Simulation summary

DFT (r2SCAN) gives Y<sub>2</sub>Mg<sub>3</sub>In<sub>3</sub> (Pmmm, no. 47) a lowest principal value of ρ<sub>e</sub>-ph at room temperature from r2SCAN with any correction for spin-orbit interaction of 16.72 μΩ·cm.